HSE06 gives a substitutional Cl impurity at the O site in MoO3-II (P21/m, No. 11) (on the 2e position, fractional coordinates 0.23, 0.25, 0.45) (remark: further charges may be stable) a FWHM at 300 K of the luminescence from hole capture by a centre of charge 0 of 0.59 eV.